Computed values

1. NiAuSe₂ in No. 194: DFT-r2SCAN abs(m_spin) on Ni (SOC) 0.80 μ_B
2. Ba₂Ag₃AlGe₄ in No. 115: DFT-r2SCAN abs. cross section per particle volume (small sphere in water, 400–700 nm) 16 μm²/μm³, abs. cross section per particle volume (small sphere in water, 700–1350 nm) 8.7 μm²/μm³
3. Zn₂InPSe₂ in No. 156, temperature: 300: Boltzmann equation in PET-MAD, on a structure that the potential relaxed and DFT didn't mean LTC at 300 K (phonon Boltzmann equation, machine-learned force field) 13.89 W/(m K), phonon thermal conductivity in the direction of highest conductivity at 300 K from Boltzmann transport calculations with an ML potential 14.74 W/(m K), κL along the lowest-κ direction at 300 K (MLIP, BTE) 12.18 W/(m K), ratio of largest to smallest principal lattice thermal conductivity at 300 K from the phonon Boltzmann equation with a machine-learnt potential 1.21, Tr(κL)/3 of the isotope-pure crystal at 300 K from the phonon Boltzmann equation with an ML interatomic potential 14.45 W/(m K), mode-averaged relative phonon linewidth ⟨Γ/ω⟩ (MLFF + BTE, 300 K) 0.78 %
4. TaI2Cl2 in Immm, I vacancy, site 4j at 0.5 0 0.19: r²SCAN+rVV10 with HSE06 band edges (remark: further charges may be stable) zero-phonon line for hole capture in charge state 0 1.52 eV, reorganisation energy λ for hole capture by a centre of charge 0 0.18 eV, mean phonon energy of the q → q + 1 hole-capture transition with q = 0 26 meV, lower bound on the Huang–Rhys factor S for hole capture in charge state 0 6.8, classical hole capture barrier from the configuration coordinate diagram (initial charge 0) 2.53 eV, luminescence band maximum for radiative capture of a hole by the defect with charge 0 1.34 eV